[r²SCAN] C49 zirconium disilicide (remark: without LO-TO splitting): highest Γ-point phonon frequency = 452 1/cm
[r2SCAN with HSE06 band edges] zircon-type ScVO4 (I41/amd), Mo on V's site (remark: further charges may be stable): emission linewidth at 300 K for hole capture by the 0 charge state = 0.72 eV
[HSE06] FrLiF2 (C2/c, #15): calculated bandgap energy = 7.63 eV
[r²SCAN] BaTi4O9 (Pmmn), (012) surface, ending in O over Ba (out of BaTi2O), TiO3, Ti, O, O, O, O, Ti2O (out of BaTi2O) and O, from the bulk band edges: E_vac − E_CBM = 3.34 eV